We ran r2SCAN meta-GGA on BaSc2S4 (space group Pnma) and found that its unit cell volume (28 atoms) is 639.8 Å³.
When BaO₈V₄ (space group C2/m) is calculated with HSE06 hybrid DFT, the volume of the unit cell is 378.0 Å³, the number of atoms in the cell is 26 and the volume per atom is 14.54 Å³.
We ran r2SCAN meta-GGA on InKLi (space group I-42m) and found that its unit-cell volume (24 atoms) is 743.8 Å³ and its volume per atom is 30.99 Å³.
We ran MACE-MPA-0 (machine-learned potential) on C₂SiTa (space group P3m1) and found that its unit-cell volume (4 atoms) is 50.28 Å³.
We ran r2SCAN+D3(BJ) on CaLaRh₂Sn₄ (space group P-1) and found that its volume of the unit cell (16 atoms) is 361.3 Å³.
When Mg₃O₄Zn (space group P4/mmm) is calculated with rigid-ion Morse (force field), the unit cell volume is 75.28 Å³ and the number of formula units Z is 1.
We ran r2SCAN meta-GGA on BaCo₄N₂ (space group C2/m) and found that its volume of the unit cell (Z = 8) is 773.9 Å³ and its volume per atom is 13.82 Å³.
We ran r2SCAN+rVV10 on Al₂InSb₃ (space group P3m1) and found that its unit cell volume (6 atoms) is 143.7 Å³.
When AuCl₆K₂Sc (space group Fm-3m) is calculated with DFT (PBE), the volume of the conventional unit cell is 1144 Å³ and the number of formula units Z is 4.
We ran r2SCAN+SOC on C₄HfSi₂W (space group P3m1) and found that its unit cell volume is 98.04 Å³, its number of formula units Z is 1 and its volume per atom is 12.25 Å³.
When Y2ScAg (space group P4/mmm) is calculated with DFT (PBEsol), the cell volume (4 atoms) is 101.2 Å³.
When MnP₂Ru (space group Pmn2₁) is calculated with MACE-MPA-0 (machine-learned potential), the volume of the conventional unit cell is 99.77 Å³, the number of formula units Z is 2 and the volume per atom is 12.47 Å³.
We ran DFT (PBEsol) on Ca2TiSnO6 (space group P4/mmm) and found that its unit cell volume (Z = 1) is 122.0 Å³.
We ran GFN1-xTB (tight binding) on VMo3SSe7 (space group Pm) (remark: doubtful: it relaxed to a cell whose proportions differ from the given one's by over 8%) and found that its unit cell volume is 224.4 Å³, its number of atoms in the cell is 12 and its volume per atom is 18.70 Å³.
We ran r2SCAN meta-GGA on ScHf2ZrN4 (space group P4/mmm) and found that its volume of the unit cell is 92.88 Å³, its number of formula units Z is 1 and its volume per atom is 11.61 Å³.
When Al₃N₄Sc (space group Pmn2₁) is calculated with r2SCAN meta-GGA, the cell volume is 180.2 Å³ and the number of formula units Z is 2.
When Au₄BaCaSi₄ (space group Cmmm) is calculated with rMS-RPBEl, the unit cell volume (20 atoms) is 400.3 Å³.
When Ag₇InZn₅ (space group Imm2) is calculated with r2SCAN meta-GGA, the volume of the conventional unit cell is 436.5 Å³ and the number of formula units Z is 2.
We ran r2SCAN meta-GGA on In₃N₂Y₇ (space group Cmmm) and found that its unit cell volume is 557.0 Å³ and its number of atoms in the cell is 24.
When BaCa₂I₆ (space group R-3m) is calculated with r2SCAN+rVV10, the unit cell volume (hexagonal axes) is 1179 Å³ and the number of formula units Z is 3.
We ran PET-OMAD-S (machine-learned potential) on AuCu3-type YTl3 (space group Pm-3m) and found that its volume of the unit cell (Z = 1) is 102.2 Å³.
When AgAlSc₂ (space group Cmcm) is calculated with PET-OMat-S (machine-learned potential), the cell volume is 319.8 Å³ and the number of atoms in the cell is 16.
When As₂Ga₃N (space group I-4m2) is calculated with DFT-LDA, the unit-cell volume is 217.2 Å³ and the number of formula units Z is 2.
When CaPb₂S₄Sn (space group P2/m) is calculated with mBEEF, the cell volume V is 204.9 Å³, the number of atoms in the cell is 8 and the volume per atom is 25.61 Å³.